spinel Cr<sub>2</sub>FeS<sub>4</sub> | DFT-r2SCAN | volume of the unit cell (56 atoms): 987.3 Å³
ReTa<sub>2</sub>Ti [#225] | DFT-r2SCAN | volume of the unit cell (Z = 4): 266.2 Å³ | volume per atom: 16.64 Å³
Sc<sub>2</sub>SiTc [#225] | DFT-r2SCAN | volume of the unit cell (Z = 4): 270.6 Å³
TiCu3 [Pm-3m] | r2SCAN+rVV10 | volume of the unit cell (4 atoms): 51.72 Å³
MnPd<sub>2</sub>Sc [#225] | DFT-r2SCAN | volume of the unit cell: 262.7 Å³ | number of atoms in the cell: 16
calcite-type BO<sub>3</sub>Sc | DFT-r2SCAN | volume of the unit cell (hexagonal axes): 300.6 Å³ | number of atoms in the cell: 30
Be<sub>2</sub>Si<sub>2</sub>Tb [#139] | DFT-r2SCAN | volume of the unit cell (Z = 2): 147.8 Å³
TiPt6Pd [P4/mmm] | DFT (LDA) | volume of the unit cell (Z = 1): 116.8 Å³
I<sub>4</sub>Si [#205] | r2SCANh | volume of the unit cell: 1866 Å³ | number of formula units Z: 8
antifluorite Mg<sub>2</sub>Sn | optB88-vdW | volume of the unit cell (Z = 4): 314.1 Å³
Cu4Zn3Ga [P4/mmm] | DFT-r2SCAN | volume of the unit cell: 100.7 Å³ | number of formula units Z: 1
In<sub>2</sub>TaTi<sub>3</sub> [#164] | DFT-PBEsol | volume of the unit cell (Z = 1): 106.7 Å³
beta-Lu<sub>2</sub>O<sub>7</sub>Si<sub>2</sub> | DFT-PBE | volume of the unit cell (Z = 2): 278.9 Å³
CoCuGa<sub>2</sub>Ni [#156] | OFR2 | volume of the unit cell (Z = 1): 64.39 Å³
KCuI3 [P63/mmc] | SevenNet-l3i5 (machine-learned potential) | volume of the unit cell: 359.7 Å³ | number of atoms in the cell: 10
Al<sub>3</sub>NiTa<sub>2</sub> [#194] | HSEsol+SOC | volume of the unit cell (12 atoms): 171.8 Å³
K<sub>2</sub>NbO<sub>6</sub>Ta [#160] | DFT-PBE | volume of the unit cell (hexagonal axes): 396.2 Å³ | number of formula units Z: 3 | volume per atom: 13.21 Å³
KTP-type AsO<sub>5</sub>RbTi | DFT-r2SCAN | volume of the unit cell (Z = 8): 956.8 Å³ | volume per atom: 14.95 Å³
O<sub>6</sub>ReW [#123] | MACE-MPA-0 (machine-learned potential) | volume of the unit cell (8 atoms): 112.0 Å³
Sn<sub>3</sub>Th<sub>5</sub> [#193] | r2SCAN+rVV10 | volume of the unit cell (Z = 2): 494.1 Å³
spinel Al<sub>2</sub>S<sub>4</sub>Zn | SevenNet-0+D3(BJ) (machine-learned potential) | volume of the unit cell (56 atoms): 991.2 Å³
FeGeO3 [P-1] | DFT-r2SCAN | volume of the unit cell: 100.0 Å³ | number of atoms in the cell: 10
AuNNbTi<sub>2</sub> [#123] | DFT-r2SCAN | volume of the unit cell (Z = 1): 72.20 Å³
Al<sub>7</sub>Mn<sub>7</sub>Ni<sub>2</sub> [#123] | DFT-r2SCAN | volume of the unit cell: 212.8 Å³ | number of atoms in the cell: 16